DFT results

Sc6In2O [Fm-3m], (111) surface, 5.1 Å film | hybrid DFT (HSE06) (remark: doubtful: it includes the strain energy of another functional's geometry) | surface energy: 1.23 J/m2
(11-20)-oriented Ir2Fe surface [P-3m1, no. 164], slab thickness = 4.0 Å | MACE-MPA-0 (machine-learned potential) | surface energy: 2.69 J/m2